First-principles data

strontium zirconium oxide (Sr$_3$Zr$_2$O$_7$) [Ccce] was studied in HSE06, where its unit cell volume equals 704.6 Å³ and its number of atoms in the cell equals 48.

W$_2$Mo$_2$GeSi$_7$ [P4mm] was studied in r2SCAN, where its unit cell volume equals 163.1 Å³ and its number of formula units Z equals 1.

Within PBE, lanthanum scandium aluminum oxide (LaScAl$_2$O$_6$) [R32] is found to have a unit cell volume (hexagonal axes, 30 atoms) of 316.8 Å³.

scandium indium nitride (ScInN$_2$) [Pmmn] was studied in MACE-MPA-0+D3(BJ) (machine-learned potential), where its unit cell volume equals 94.87 Å³ and its number of formula units Z equals 2.

Within MACE-MPA-0 (machine-learned potential), YRh$_4$Ga$_2$Al intermetallic [R$\bar{3}$m] is found to have a unit cell volume (hexagonal axes, Z = 3) of 368.2 Å³.

LiOH (anhydrous lithium hydroxide) [Cmcm] was studied in PBE+D3, where its unit cell volume equals 91.55 Å³, its number of atoms in the cell equals 12 and its volume per atom equals 7.629 Å³.

K$_2$FeGeTe$_4$ [I$\bar{4}$2m] was studied in PET-OMat-S (machine-learned potential), where its unit cell volume (16 atoms) equals 544.0 Å³.

Within r2SCAN, ZnHgSTe [Pmm2] is found to have a unit cell volume of 108.2 Å³, a number of formula units Z of 1 and a volume per atom of 27.04 Å³.

Within optB88-vdW, zinc-blende gallium monophosphide is found to have a unit cell volume (8 atoms) of 168.4 Å³.

GaAl$_2$ intermetallic [Immm] was studied in PBE, where its unit cell volume (Z = 2) equals 103.3 Å³.

chalcopyrite AgGaS2 [I-42d] was studied in PBEsol+D3(BJ), where its unit cell volume (16 atoms) equals 325.5 Å³.

lanthanum lutetium antimonide (LaLuSb) [I4/mmm] was studied in r2SCAN, where its unit cell volume equals 363.8 Å³ and its number of formula units Z equals 4.

Nb5MnRh4 [P4/mmm] was studied in r2SCAN, where its unit cell volume (Z = 1) equals 154.1 Å³.

Within PBEsol, Sn$_3$GeSi$_2$N$_8$ [Pm] is found to have a unit cell volume of 188.0 Å³ and a number of atoms in the cell of 14.

Within r2SCAN, Sr2Bi2O5 [Pnma] is found to have a unit cell volume (Z = 4) of 682.6 Å³.

Within PBEsol, Mg$_2$PbHg$_9$S$_6$Te$_6$ [Cm] is found to have a unit cell volume (Z = 2) of 1439 Å³.

Within MACE-MPA-0 (machine-learned potential), Yb$_2$O$_2$Se (ytterbium oxide selenide) [P$\bar{3}$m1] (remark: doubtful: it relaxed to a cell whose proportions differ from the given one's by over 8%) is found to have a unit cell volume of 93.84 Å³ and a number of atoms in the cell of 5.

Within PET-MAD-S 1.6+D3(BJ) (machine-learned potential), hafnium zirconium sulfide (HfZrS$_4$) [P2/m] is found to have a unit cell volume of 135.3 Å³ and a number of formula units Z of 1.

Ta4Al2CN [P-3m1] was studied in PBEsol, where its unit cell volume (8 atoms) equals 110.8 Å³ and its volume per atom equals 13.84 Å³.

Within SevenNet-l3i5 (machine-learned potential), mu-Nb6Fe7 [R-3m] is found to have a unit cell volume (hexagonal axes) of 555.2 Å³ and a number of atoms in the cell of 39.

Within PBEsol, Au$_2$HgSnS$_2$Te$_2$ [Fmm2] is found to have a unit cell volume (32 atoms) of 891.4 Å³.

InGe4SeBr2 [P-3m1] was studied in r²SCAN+rVV10, where its unit cell volume (16 atoms) equals 429.6 Å³ and its volume per atom equals 26.85 Å³.

Within AM05, Cu$_4$Zr$_2$Se$_3$S$_3$ [Cm] is found to have a unit cell volume of 474.0 Å³, a number of formula units Z of 2 and a volume per atom of 19.75 Å³.

Within PET-OMat-S (machine-learned potential), Co$_2$AgPd intermetallic [P2$_1$/m] is found to have a unit cell volume of 111.3 Å³ and a number of formula units Z of 2.